Crystal  Space group  Method  Result
rhombohedral SnSc2MnO6  R3, No. 146  r2SCAN+U and HSE06  C11 297 GPa; C12 151 GPa; C13 113 GPa; C33 243 GPa; C44 71.3 GPa; C14 10.3 GPa
orthorhombic Al5As3Se3  Pmm2, No. 25  r2SCAN  C44 33.4 GPa; C55 42.5 GPa; C66 15.1 GPa
orthorhombic AlAg5Mg6  Immm, No. 71  r2SCAN  C11 128 GPa; C12 64.0 GPa; C13 14.5 GPa; C22 78.3 GPa; C23 61.3 GPa; C33 128 GPa
monoclinic BaS2F10  C2/c, No. 15  r2SCAN+rVV10  C44 12.9 GPa; C55 9.3 GPa; C66 5.2 GPa; C15 -0.5 GPa; C25 -0.2 GPa; C35 0.4 GPa
monoclinic C14H15NO3S  P21, No. 4  r2SCAN+rVV10  C46 -0.4 GPa
monoclinic WCaSr2O6  -  r2SCAN  C11 207 GPa; C12 103 GPa; C13 81.5 GPa; C22 198 GPa; C23 72.4 GPa; C33 230 GPa
trigonal Pt2Sc3  P-3m1, No. 164  r2SCAN  C11 176 GPa; C12 84.8 GPa; C13 89.7 GPa; C33 175 GPa; C44 60.3 GPa; C14 -15.1 GPa
hexagonal AlGaTa4C2  P-6m2, No. 187  r2SCAN  C11 355 GPa; C12 127 GPa; C13 146 GPa; C33 343 GPa; C44 159 GPa
orthorhombic Mo6VTa  Cmmm, No. 65  r2SCAN  C11 466 GPa; C12 151 GPa; C13 153 GPa; C22 399 GPa; C23 219 GPa; C33 398 GPa
V6Al2Sn  C2/m  r2SCAN  C11 245 GPa; C12 93.5 GPa; C13 51.9 GPa; C22 136 GPa; C23 74.2 GPa; C33 206 GPa
tetragonal CdCu2O4  I41/a, No. 88  r2SCAN  C11 201 GPa; C12 97.7 GPa; C13 113 GPa; C33 332 GPa; C44 62.3 GPa; C66 42.3 GPa
orthorhombic AlInCa2O5  Cmc21, No. 36  r2SCAN  C11 252 GPa; C12 95.4 GPa; C13 31.2 GPa; C22 275 GPa; C23 110 GPa; C33 104 GPa